DFT results

Within r2SCAN+U, monoclinic Sr2La2CuMnO8 [C2/m, monoclinic] is found to have an electron effective mass mn* (density of states) of 1.7 m0, an effective density of states for electrons at T = 300 K of 5.4e+19 per cm³, an energy distance to the next-lowest conduction band with the same spin orientation of 0.16 eV, a hole effective mass mp* of 1.5 m0, a mdh* of 3.0 m0 and an effective DOS Nv (T = 300 K) of 1.3e+20 per cm³.

Within r2SCAN+U+rVV10, FrTlMnCl4 [P21/m] is found to have an electron effective mass mn* (density of states) of 2.3 m0, an effective density of states for electrons at T = 300 K of 8.9e+19 per cm³, an energy distance to the next-lowest conduction band with the same spin orientation of 0.20 eV, a hole effective mass mp* of 2.5 m0, a mdh* of 5.0 m0 and an effective DOS Nv (T = 300 K) of 2.8e+20 per cm³.

Within r2SCAN+rVV10, monoclinic NaCrSnSe4 [Pm, monoclinic] is found to have an electron effective mass mn* (density of states) of 0.62 m0, an effective density of states for electrons at T = 300 K of 1.2e+19 per cm³, an energy distance to the next-lowest conduction band with the same spin orientation of 1.01 eV, a hole effective mass mp* of 0.83 m0, a mdh* of 1.9 m0 and an effective DOS Nv (T = 300 K) of 6.6e+19 per cm³.

orthorhombic ordered Ba1.5Sr0.5Ge [Ibam, orthorhombic] was studied in DFT-r2SCAN, where its electron effective mass mn* (density of states) equals 0.18 m0, its effective density of states for electrons at T = 300 K equals 1.9e+18 per cm³, its energy distance from the lowest conduction band to the next equals 0.37 eV, its hole effective mass mp* equals 0.43 m0, its mdh* equals 0.76 m0 and its effective DOS Nv (T = 300 K) equals 1.7e+19 per cm³.

rhombohedral CaC2S2O6F6 [R-3, rhombohedral] was studied in r2SCAN+rVV10, where its electron effective mass mn* (density of states) equals 0.98 m0, its effective density of states for electrons at T = 300 K equals 2.4e+19 per cm³, its energy distance from the lowest conduction band to the next equals 0.37 eV, its hole effective mass mp* equals 9.4 m0, its mdh* equals 18 m0 and its effective DOS Nv (T = 300 K) equals 1.9e+21 per cm³.

Ba2AlTiTe5 [Cmc21] was studied in r2SCAN+rVV10, where its electron effective mass mn* (density of states) equals 6.9 m0, its effective density of states for electrons at T = 300 K equals 4.6e+20 per cm³, its energy distance to the next-lowest conduction band with the same spin orientation equals 0.00 eV, its energy offset to the CBM of the other spin channel equals 0.33 eV, its hole effective mass mp* equals 3.5 m0 and its mdh* equals 6.1 m0.

Within DFT-r2SCAN, trigonal InZrTaO6 [P-31c, trigonal] is found to have an electron effective mass mn* (density of states) of 1.3 m0, an effective density of states for electrons at T = 300 K of 3.7e+19 per cm³, an energy distance from the lowest conduction band to the next of 0.68 eV, a hole effective mass mp* of 2.5 m0, a mdh* of 6.1 m0 and an effective DOS Nv (T = 300 K) of 3.8e+20 per cm³.

orthorhombic CuTaO3 [Pnma, orthorhombic] was studied in DFT-r2SCAN, where its electron effective mass mn* (density of states) equals 2.5 m0, its effective density of states for electrons at T = 300 K equals 9.7e+19 per cm³, its energy distance from the lowest conduction band to the next equals 0.00 eV, its hole effective mass mp* equals 7.2 m0, its mdh* equals 11 m0 and its effective DOS Nv (T = 300 K) equals 8.9e+20 per cm³.

monoclinic Ba3ScBi3 [P21/c, monoclinic] was studied in r2SCAN+rVV10, where its electron effective mass mn* (density of states) equals 3.9 m0, its effective density of states for electrons at T = 300 K equals 1.9e+20 per cm³, its energy distance from the lowest conduction band to the next equals 0.00 eV, its hole effective mass mp* equals 1.4 m0, its mdh* equals 2.2 m0 and its effective DOS Nv (T = 300 K) equals 8.1e+19 per cm³.

monoclinic KCdNiCl6 [C2, monoclinic] was studied in r2SCAN+U+rVV10, where its electron effective mass mn* (density of states) equals 13 m0, its effective density of states for electrons at T = 300 K equals 1.2e+21 per cm³, its energy distance to the next-lowest conduction band with the same spin orientation equals 1.79 eV, its hole effective mass mp* equals 18 m0, its mdh* equals 16 m0 and its effective DOS Nv (T = 300 K) equals 1.7e+21 per cm³.

orthorhombic NaLi2AuO2 [Pnnm, orthorhombic] was studied in DFT-r2SCAN, where its electron effective mass mn* (density of states) equals 1.1 m0, its effective density of states for electrons at T = 300 K equals 2.9e+19 per cm³, its energy distance from the lowest conduction band to the next equals 0.17 eV, its hole effective mass mp* equals 3.7 m0, its mdh* equals 4.8 m0 and its effective DOS Nv (T = 300 K) equals 2.6e+20 per cm³.

monoclinic KGdSiTe4 [P21, monoclinic] was studied in r2SCAN+rVV10, where its electron effective mass mn* (density of states) equals 1.3 m0, its effective density of states for electrons at T = 300 K equals 3.7e+19 per cm³, its energy distance to the next-lowest conduction band with the same spin orientation equals 0.27 eV, its energy offset to the CBM of the other spin channel equals 0.19 eV, its hole effective mass mp* equals 1.1 m0 and its mdh* equals 1.9 m0.

monoclinic C16H18FNO2 [C2, monoclinic] was studied in r2SCAN+rVV10, where its electron effective mass mn* (density of states) equals 11 m0, its effective density of states for electrons at T = 300 K equals 9.2e+20 per cm³, its energy distance from the lowest conduction band to the next equals 0.00 eV, its hole effective mass mp* equals 14 m0, its mdh* equals 8.1 m0 and its effective DOS Nv (T = 300 K) equals 5.8e+20 per cm³.

AsS [P212121] was studied in r2SCAN+rVV10, where its electron effective mass mn* (density of states) equals 1.8 m0, its effective density of states for electrons at T = 300 K equals 6e+19 per cm³, its energy distance from the lowest conduction band to the next equals 0.00 eV, its hole effective mass mp* equals 1.8 m0, its mdh* equals 3.3 m0 and its effective DOS Nv (T = 300 K) equals 1.5e+20 per cm³.

Within DFT-r2SCAN, cubic RuTe2 [Pa-3, cubic] is found to have an electron effective mass mn* (density of states) of 0.28 m0, an effective density of states for electrons at T = 300 K of 3.6e+18 per cm³, an energy distance from the lowest conduction band to the next of 1.25 eV, a hole effective mass mp* of 1.7 m0, a mdh* of 9.4 m0 and an effective DOS Nv (T = 300 K) of 7.2e+20 per cm³.

Within r2SCAN+rVV10, trigonal La2GeAt2 [P-3m1, trigonal] is found to have an electron effective mass mn* (density of states) of 1.3 m0, an effective density of states for electrons at T = 300 K of 3.6e+19 per cm³, an energy distance from the lowest conduction band to the next of 1.63 eV, a hole effective mass mp* of 1.2 m0, a mdh* of 4.9 m0 and an effective DOS Nv (T = 300 K) of 2.7e+20 per cm³.

monoclinic K2Dy(CO3)(PO4) [P21/m, monoclinic] was studied in DFT-r2SCAN, where its electron effective mass mn* (density of states) equals 0.59 m0, its effective density of states for electrons at T = 300 K equals 1.2e+19 per cm³ and its energy distance from the lowest conduction band to the next equals 1.10 eV.

Within r2SCAN+rVV10, orthorhombic PbCl2 is found to have an electron effective mass mn* (density of states) of 3.0 m0, an effective density of states for electrons at T = 300 K of 1.3e+20 per cm³, an energy distance from the lowest conduction band to the next of 0.00 eV, a hole effective mass mp* of 2.4 m0, a mdh* of 5.8 m0 and an effective DOS Nv (T = 300 K) of 3.5e+20 per cm³.

Within r2SCAN+rVV10, rhombohedral RbTbIn2I6 [R3, rhombohedral] is found to have an electron effective mass mn* (density of states) of 5.0 m0, an effective density of states for electrons at T = 300 K of 2.8e+20 per cm³, an energy distance from the lowest conduction band to the next of 0.00 eV, a hole effective mass mp* of 0.87 m0, a mdh* of 0.85 m0 and an effective DOS Nv (T = 300 K) of 2e+19 per cm³.

Within r2SCAN+rVV10, triclinic C24H10F10Hg [P-1, triclinic] is found to have an electron effective mass mn* (density of states) of 5.4 m0, an effective density of states for electrons at T = 300 K of 3.1e+20 per cm³, an energy distance from the lowest conduction band to the next of 0.33 eV, a mdh* of 16 m0, an effective DOS Nv (T = 300 K) of 1.6e+21 per cm³ and an E(VB) − E(VB−1) of 0.37 eV.

BaAgI3 [C2/m] was studied in r2SCAN+rVV10, where its electron effective mass mn* (density of states) equals 0.61 m0, its effective density of states for electrons at T = 300 K equals 1.2e+19 per cm³, its energy distance from the lowest conduction band to the next equals 0.00 eV, its hole effective mass mp* equals 0.87 m0, its mdh* equals 1.1 m0 and its effective DOS Nv (T = 300 K) equals 3.1e+19 per cm³.